DFT results

Calculations on KMnGa₃ (Pm3̄m) with DFT-r2SCAN yield a conventional cell volume (Z = 1) of 105.9 Å³.

With DFT-PBE, we obtain for VIr₅Ag₂B₂ (P4/mbm) a volume of the conventional unit cell (20 atoms) of 269.8 Å³ and a volume per atom of 13.49 Å³.

Calculations on In₄Se₃S (P3m1) with r2SCAN+D4 yield a unit-cell volume of 232.0 Å³ and a number of formula units Z of 1.

Calculations on lanthanum aluminum oxide (LaAlO₃) (P3m1) with MACE-MPA-0+D3(BJ) (machine-learned potential) yield a unit-cell volume (5 atoms) of 65.29 Å³.

With DFT-r2SCAN, we obtain for NaCa₁₅Y₃₁GeO₆₄ (Cm) a unit cell volume (Z = 2) of 3506 Å³ and a volume per atom of 15.65 Å³.

Calculations on Zr₂TaRh (P4/mmm) with DFT-HSE06 yield a conventional cell volume (4 atoms) of 75.48 Å³.

With r2SCAN+rVV10, we obtain for potassium calcium carbonate fluoride (KCa(CO₃)F) (P6̄m2) a cell volume V of 98.00 Å³, a number of atoms in the cell of 7 and a volume per atom of 14.00 Å³.

With HSEsol, we obtain for AgHfPd (P4/nmm) a conventional cell volume of 104.8 Å³ and a number of formula units Z of 2.

With DFT-r2SCAN, we obtain for Am₂Ti₂O₇ (Cmc2₁) a volume of the conventional unit cell of 537.2 Å³ and a number of atoms in the cell of 44.

With DFT-PBEsol, we obtain for zinc germanium nitride (ZnGeN₂) (P3m1) a unit cell volume (4 atoms) of 46.09 Å³ and a volume per atom of 11.52 Å³.

Calculations on AgSbTe (C2/m) with DFT-HSE06 (remark: doubtful: it relaxed to a cell whose proportions differ from the given one's by over 8%) yield a unit cell volume (Z = 4) of 357.9 Å³.

Calculations on TiSnO₄ (P4̄2₁m) with r2SCAN+rVV10 yield a volume of the unit cell (12 atoms) of 134.2 Å³.